Simulation summary

r²SCAN shifted to the HSE06 gap predicts that BaSrBiInO6 [F-43m] has a long-wavelength refractive index of 2.14, an ε_inf of 4.58, a refractive index at 589 nm of 2.28, a photon energy at which the direct absorption coefficient reaches 1 μm⁻¹ of 1.73 eV, a calculated energy difference ΔE (absorption onset minus band gap) of 0.64 eV and a photon energy at which the direct absorption coefficient reaches 10 μm⁻¹ of 3.39 eV.
r²SCAN gives PdAg3 [Pm-3m] a ħω_p (intraband, unscreened) of 7.41 eV, a plasmonic FOM (−Re ε/Im ε) at 633 nm of 0.88, a solar-weighted absorptance of an optically thick sample of 30 %, a daylight transmission at 10 nm thickness of 39 % and an average interband ε₂ between 800 and 2500 nm of 8.1.
r²SCAN gives LaPt2Ge2 [P21/m] a ħω_p (intraband, unscreened) of 4.39 eV, a smallest principal Drude plasma energy ħω_p of 2.18 eV, a lowest plasmon frequency of 13.22 eV, a plasmonic FOM (−Re ε/Im ε) at 633 nm of 0.23, a solar-weighted absorptance of an optically thick sample of 43 % and a daylight transmission at 10 nm thickness of 37 %.
r²SCAN+rVV10 predicts that double perovskite Sr2DyTaO6 (remark: 4f moments left out) has a magnetic moment of 0.0 μB/atom.
r²SCAN predicts that Al4NP2As [Pmm2] has a frequency of the lowest Γ-point optical mode (negative values denote imaginary frequencies) of 103.6 1/cm.
r²SCAN shifted to the HSE06 gap predicts that Cs3LaF7 [Cm] has a refractive index along the b axis at 589 nm of 1.04, a principal refractive index at 589 nm (18° from a) of 1.45 and a n at 589 nm along the indicatrix axis 18° from the crystallographic c axis of 1.65.
r²SCAN predicts that the (001) surface of Ti6CN2 [P42/mnm] (top layer Ti2N, then Ti2C) has an average surface stress (f_xx + f_yy)/2 (positive in tension) of 0.0 N/m.
r²SCAN gives BaMg2S3 [Immm] (temperature: 300 K) a κ_L,a of 3.2 W/(m·K), a κ_lat (b axis) of 4.2 W/(m·K) and a κ_L along c of 2.7 W/(m·K).